DFT results

Compound & Space group & Method & Result \\
\hline
GeIr$_{2}$Li$_{6}$ & No. 166 & r2SCAN meta-GGA & Fermi-level DOS including spin-orbit effects 0.35 per eV per atom \\
NbWNi6 & Pmm2 & r2SCAN meta-GGA & Fermi-level DOS including spin-orbit effects 0.56 per eV per atom; cohesive energy with SOC 5.34 eV atom⁻¹ \\
C$_{2}$ErW & No. 62 & r2SCAN meta-GGA & Fermi-level DOS including spin-orbit effects 0.29 per eV per atom \\
MgPt7Sn2P2 & I4/mmm & r2SCAN meta-GGA & Fermi-level DOS including spin-orbit effects 0.47 per eV per atom \\
AlO$_{6}$PtRh & No. 163 & r2SCAN meta-GGA & Fermi-level DOS including spin-orbit effects 0.24 per eV per atom; cohesive energy with SOC 4.83 eV atom⁻¹ \\
Cu2AuGa & P4/mmm & r2SCAN meta-GGA & Fermi-level DOS including spin-orbit effects 0.29 per eV per atom \\
Hf$_{4}$In$_{3}$Mo & No. 123 & r2SCAN meta-GGA & Fermi-level DOS including spin-orbit effects 0.68 per eV per atom \\
Ir$_{3}$La$_{2}$RuSb$_{4}$ & No. 115 & r2SCAN meta-GGA & Fermi-level DOS including spin-orbit effects 0.52 per eV per atom \\
AsBaIr & No. 198 & r2SCAN+rVV10 & Fermi-level DOS including spin-orbit effects 0.27 per eV per atom \\
Hf2ZrIr2CuAl3 & Amm2 & r2SCAN meta-GGA & Fermi-level DOS including spin-orbit effects 0.24 per eV per atom; cohesive energy with SOC 5.83 eV atom⁻¹ \\
B$_{2}$Hf$_{2}$Mo & No. 71 & r2SCAN meta-GGA & Fermi-level DOS including spin-orbit effects 0.41 per eV per atom \\
Li4Mg2HgGa & P-4m2 & r2SCAN meta-GGA & Fermi-level DOS including spin-orbit effects 0.29 per eV per atom \\